Simulation summary

Formula & Symmetry & System & Theory & Result \\
\hline
tetragonal BiOCl & No. 129 & Cl self-interstitial ($\mathrm{Cl_{i}}$), in the growth environment that most promotes this defect & r2SCAN+rVV10 with HSE06 band edges & formation energy with Fermi level at valence band top (charge +1) 1.86 eV; formation energy with Fermi level at valence band top (charge 0) 4.01 eV; formation energy with Fermi level at valence band top (charge -1) 5.63 eV \\
ThPr$_2$S$_5$ & No. 62 & 600 K & r²SCAN & lattice thermal conductivity (a) 1.1 W/(m K); lattice thermal conductivity (b) 1.5 W/(m K); lattice thermal conductivity (c) 1.3 W/(m K) \\